ZnMg4SeTe4 (Imm2) by DFT-r2SCAN → density 4.022 g/cm³, mean distance to the nearest neighbour 2.697 Å, lattice constant a 4.442 Å, lattice constant b 4.445 Å, lattice constant c 31.45 Å, mean distance from the Mg site to its 4 nearest neighbours 2.736 Å
Hf2SnO6 (P-31m) by DFT-HSE06 → density 8.698 g/cm³, mean distance to the nearest neighbour 2.084 Å, lattice constant a 5.324 Å, lattice constant c 4.446 Å, mean distance from Hf to its 6 nearest neighbours 2.082 Å
Ti2CuSi4 (Cmcm) by DFT-r2SCAN → density 4.65 g/cm³, energy above competing phases -6 meV/atom, cohesive energy 5.05 eV/atom, states at Fermi level 0.31 per eV per atom
MgZnAl4O8 (Pmma) by DFT-r2SCAN → density 4.10 g/cm³, energy above competing phases -1 meV/atom, cohesive energy 5.95 eV/atom
HgSi18C18 (P-3m1) by DFT-r2SCAN → density 3.85 g/cm³, cohesive energy 6.22 eV/atom, states at Fermi level 0.014 per eV per atom
Cd8O7Te (Fm-3m) by DFT-r2SCAN → density 7.96 g/cm³, energy above competing phases 244 meV/atom, cohesive energy 2.85 eV/atom, states at Fermi level 0.05 per eV per atom
anticotunnite Mg2Ge by DFT-r2SCAN → density 3.37 g/cm³, energy above competing phases 93 meV/atom, cohesive energy 2.69 eV/atom, states at Fermi level 0.11 per eV per atom; vs experiment: Mg2Ge (Fm-3m): density 3.086 g/cm³
amorphous Si0.54Al0.46O1.77 by a learned potential → density 2.442 g/cm³, number density 72.881 atoms/nm³, mean coordination of the cations 4.109
Sr7Ga4HfTa4O24 (P1) by DFT-r2SCAN → density 7.22 g/cm³, energy above competing phases 46 meV/atom, cohesive energy 6.26 eV/atom
Bi2ZrSnS6 (P21/m) by r²SCAN+rVV10 → density 5.32 g/cm³, energy above competing phases 29 meV/atom, cohesive energy 4.15 eV/atom
AuCd-type MoPt by DFT-r2SCAN → density 15.98 g/cm³, energy above competing phases -58 meV/atom, cohesive energy 6.00 eV/atom, states at Fermi level 0.69 per eV per atom; vs experiment: MoPt (phase not stated): density 15.7 g/cm³ (approximate)
amorphous Al0.85Sc0.09Zr0.06O1.53 by r²SCAN+rVV10 (remark: a learned potential made the glass) → density 3.442 g/cm³, Young's modulus 158.133 GPa, mean coordination of the cations 4.824, mean bond length 1.869 Å, formation energy -3.307 eV/atom
amorphous Nb39Hf33Zr28 oxide by r²SCAN+rVV10 (remark: a learned potential made the glass) → density 6.30 g/cm³
amorphous Al0.53Hf0.36Si0.11O1.735 by r²SCAN+rVV10 (remark: a learned potential made the glass) → density 5.64 g/cm³
LiNiOF (Pmc21) by r²SCAN+U → density 4.58 g/cm³, energy above competing phases 230 meV/atom
Zn2MoO5 (Ama2) by DFT-r2SCAN → density 5.23 g/cm³, energy above competing phases 110 meV/atom, cohesive energy 4.63 eV/atom
BiAuO2 (C2/c) by DFT-r2SCAN → density 9.43 g/cm³, cohesive energy 3.57 eV/atom
amorphous Co77Ta16B7 by DFT-r2SCAN (remark: a learned potential made the glass) → density 10.764 g/cm³, mean coordination 12.285, mean bond length 2.537 Å, formation energy 0.045 eV/atom
TiBeB (Imma) by DFT-r2SCAN → density 3.82 g/cm³, energy above competing phases 38 meV/atom, cohesive energy 5.54 eV/atom, states at Fermi level 0.31 per eV per atom
AgPd2F6 (P42/mnm) by DFT-r2SCAN → density 5.63 g/cm³
La4RuN (C2/m) by r²SCAN+rVV10 → density 6.38 g/cm³
CaFeSi2O6 (C2/c) by r²SCAN+U → density 3.64 g/cm³; vs experiment: density 3.65 g/cm³ (hedenbergite, calculated from X-ray cell)
BeMg3S2Se2 (R3m) by DFT-PBEsol → density 2.870 g/cm³, mean distance to the nearest neighbour 2.355 Å, lattice constant a 3.942 Å, lattice constant c 39.20 Å, mean distance from the Mg site to its 4 nearest neighbours 2.472 Å
W2FeB2 (P4/mbm) by DFT-r2SCAN → density 14.06 g/cm³, energy above competing phases -26 meV/atom, cohesive energy 6.97 eV/atom, states at Fermi level 0.35 per eV per atom
LiTeOF5 (P1) by r²SCAN+rVV10 → density 4.17 g/cm³, energy above competing phases 29 meV/atom, cohesive energy 3.66 eV/atom